r²SCAN run on AgGaGeO₄ (I4̄, #82) finished: gravimetric heat capacity at constant volume (298 K) = 0.421 J/g·K
r²SCAN run on CsTeF₅ (Pnma, #62) finished: gravimetric heat capacity at constant volume (298 K) = 0.427 J/g·K